First-principles data

CuVO4 (Imma) by r2SCAN+rVV10 -> B/G 2.15, speed of sound (longitudinal) 6.08 km s⁻¹, speed of sound (transverse waves) 3.26 km s⁻¹, Debye-averaged speed of sound 3.64 km s⁻¹, θ_Debye 493 K, amorphous limit of the lattice thermal conductivity 1.5 W/m-K
Sc3SnS6 (R-3) by r²SCAN -> B/G 2.43, speed of sound (longitudinal) 5.81 km s⁻¹, speed of sound (transverse waves) 2.99 km s⁻¹, Debye-averaged speed of sound 3.35 km s⁻¹, θ_Debye 354 K, amorphous limit of the lattice thermal conductivity 0.83 W/m-K
Bi2MnGeS6 (R3) by r²SCAN -> B/G 3.22, speed of sound (longitudinal) 3.73 km s⁻¹, speed of sound (transverse waves) 1.75 km s⁻¹, Debye-averaged speed of sound 1.97 km s⁻¹, θ_Debye 208 K, amorphous limit of the lattice thermal conductivity 0.50 W/m-K
C10H8N2O7P2Sn3 (P-1) by r2SCAN+rVV10 -> B/G 1.61, speed of sound (longitudinal) 3.38 km s⁻¹, speed of sound (transverse waves) 1.97 km s⁻¹, Debye-averaged speed of sound 2.18 km s⁻¹, θ_Debye 282 K, amorphous limit of the lattice thermal conductivity 0.77 W/m-K
KCu4AsS4 (P21) by r²SCAN -> B/G 2.24, speed of sound (longitudinal) 4.18 km s⁻¹, speed of sound (transverse waves) 2.21 km s⁻¹, Debye-averaged speed of sound 2.47 km s⁻¹, θ_Debye 274 K, amorphous limit of the lattice thermal conductivity 0.66 W/m-K
AgHgSI (P212121) by r2SCAN+rVV10 -> B/G 3.89, speed of sound (longitudinal) 2.34 km s⁻¹, speed of sound (transverse waves) 1.02 km s⁻¹, Debye-averaged speed of sound 1.15 km s⁻¹, θ_Debye 112 K, amorphous limit of the lattice thermal conductivity 0.26 W/m-K
Sc2InSi (P21/m) by r²SCAN (remark: metallic, and in good metals electrons carry most of the heat) -> B/G 1.74, speed of sound (longitudinal) 5.65 km s⁻¹, speed of sound (transverse waves) 3.22 km s⁻¹, Debye-averaged speed of sound 3.58 km s⁻¹, θ_Debye 385 K, amorphous limit of the lattice thermal conductivity 0.88 W/m-K
La2Pd4CuZn3 (P-4m2) by r²SCAN (remark: metallic, and in good metals electrons carry most of the heat) -> B/G 5.05, speed of sound (longitudinal) 3.92 km s⁻¹, speed of sound (transverse waves) 1.55 km s⁻¹, Debye-averaged speed of sound 1.76 km s⁻¹, θ_Debye 196 K, amorphous limit of the lattice thermal conductivity 0.55 W/m-K
BaGa3 (P63/mmc) by r²SCAN (remark: metallic, and in good metals electrons carry most of the heat) -> B/G 2.70, speed of sound (longitudinal) 3.21 km s⁻¹, speed of sound (transverse waves) 1.60 km s⁻¹, Debye-averaged speed of sound 1.79 km s⁻¹, θ_Debye 180 K, amorphous limit of the lattice thermal conductivity 0.40 W/m-K
Ba2ZnGa3Ge4 (P-4m2) by r²SCAN (remark: metallic, and in good metals electrons carry most of the heat) -> B/G 1.82, speed of sound (longitudinal) 4.01 km s⁻¹, speed of sound (transverse waves) 2.26 km s⁻¹, Debye-averaged speed of sound 2.51 km s⁻¹, θ_Debye 264 K, amorphous limit of the lattice thermal conductivity 0.59 W/m-K
Y2RuRh3Si4 (P-4m2) by r²SCAN (remark: metallic, and in good metals electrons carry most of the heat) -> B/G 1.68, speed of sound (longitudinal) 6.44 km s⁻¹, speed of sound (transverse waves) 3.71 km s⁻¹, Debye-averaged speed of sound 4.12 km s⁻¹, θ_Debye 483 K, amorphous limit of the lattice thermal conductivity 1.2 W/m-K
MnPdTe2 (R3m) by r2SCAN+rVV10 (remark: metallic, and in good metals electrons carry most of the heat) -> B/G 2.66, speed of sound (longitudinal) 2.77 km s⁻¹, speed of sound (transverse waves) 1.39 km s⁻¹, Debye-averaged speed of sound 1.55 km s⁻¹, θ_Debye 157 K, amorphous limit of the lattice thermal conductivity 0.35 W/m-K
AgBiVO5 (P-1) by r²SCAN -> B/G 2.33, speed of sound (longitudinal) 3.78 km s⁻¹, speed of sound (transverse waves) 1.98 km s⁻¹, Debye-averaged speed of sound 2.21 km s⁻¹, θ_Debye 270 K, amorphous limit of the lattice thermal conductivity 0.72 W/m-K
TaVIrPt (Pmmm) by r²SCAN (remark: metallic, and in good metals electrons carry most of the heat) -> B/G 1.90, speed of sound (longitudinal) 5.09 km s⁻¹, speed of sound (transverse waves) 2.83 km s⁻¹, Debye-averaged speed of sound 3.15 km s⁻¹, θ_Debye 380 K, amorphous limit of the lattice thermal conductivity 0.98 W/m-K
VTe3 (P21/c) by r2SCAN+rVV10 -> B/G 1.76, speed of sound (longitudinal) 2.93 km s⁻¹, speed of sound (transverse waves) 1.67 km s⁻¹, Debye-averaged speed of sound 1.85 km s⁻¹, θ_Debye 180 K, amorphous limit of the lattice thermal conductivity 0.37 W/m-K
NiRhSn2 (Pnnm) by r²SCAN (remark: metallic, and in good metals electrons carry most of the heat) -> B/G 2.80, speed of sound (longitudinal) 4.69 km s⁻¹, speed of sound (transverse waves) 2.31 km s⁻¹, Debye-averaged speed of sound 2.59 km s⁻¹, θ_Debye 293 K, amorphous limit of the lattice thermal conductivity 0.75 W/m-K
CaCo3(P2O7)2 (P21/c) by r2SCAN+U -> B/G 1.99, speed of sound (longitudinal) 6.72 km s⁻¹, speed of sound (transverse waves) 3.69 km s⁻¹, Debye-averaged speed of sound 4.11 km s⁻¹, θ_Debye 546 K, amorphous limit of the lattice thermal conductivity 1.6 W/m-K
Fe2MnGe (P4/mmm) by r²SCAN (remark: metallic, and in good metals electrons carry most of the heat) -> B/G 2.11, speed of sound (longitudinal) 5.79 km s⁻¹, speed of sound (transverse waves) 3.12 km s⁻¹, Debye-averaged speed of sound 3.48 km s⁻¹, θ_Debye 450 K, amorphous limit of the lattice thermal conductivity 1.3 W/m-K
SrY2Se3 (Immm) by r2SCAN+rVV10 (remark: metallic, and in good metals electrons carry most of the heat) -> B/G 1.75, speed of sound (longitudinal) 4.81 km s⁻¹, speed of sound (transverse waves) 2.74 km s⁻¹, Debye-averaged speed of sound 3.05 km s⁻¹, θ_Debye 309 K, amorphous limit of the lattice thermal conductivity 0.66 W/m-K
Ba2LaInSe4 (P2/m) by r2SCAN+rVV10 -> B/G 1.93, speed of sound (longitudinal) 3.65 km s⁻¹, speed of sound (transverse waves) 2.02 km s⁻¹, Debye-averaged speed of sound 2.25 km s⁻¹, θ_Debye 209 K, amorphous limit of the lattice thermal conductivity 0.42 W/m-K
Ca2Pt2InGe3 (Cm) by r²SCAN (remark: metallic, and in good metals electrons carry most of the heat) -> B/G 2.03, speed of sound (longitudinal) 3.68 km s⁻¹, speed of sound (transverse waves) 2.01 km s⁻¹, Debye-averaged speed of sound 2.24 km s⁻¹, θ_Debye 246 K, amorphous limit of the lattice thermal conductivity 0.58 W/m-K
NbPt6Zn (P4/mmm) by r²SCAN (remark: metallic, and in good metals electrons carry most of the heat) -> B/G 2.63, speed of sound (longitudinal) 4.55 km s⁻¹, speed of sound (transverse waves) 2.29 km s⁻¹, Debye-averaged speed of sound 2.56 km s⁻¹, θ_Debye 308 K, amorphous limit of the lattice thermal conductivity 0.83 W/m-K
αII-oxovanadium(V) phosphate by r2SCAN+rVV10 -> B/G 1.08, speed of sound (longitudinal) 5.98 km s⁻¹, speed of sound (transverse waves) 3.85 km s⁻¹, Debye-averaged speed of sound 4.22 km s⁻¹, θ_Debye 566 K, amorphous limit of the lattice thermal conductivity 1.5 W/m-K
Mg2InMoO6 (P1) by r2SCAN+U -> B/G 2.09, speed of sound (longitudinal) 7.09 km s⁻¹, speed of sound (transverse waves) 3.83 km s⁻¹, Debye-averaged speed of sound 4.27 km s⁻¹, θ_Debye 570 K, amorphous limit of the lattice thermal conductivity 1.6 W/m-K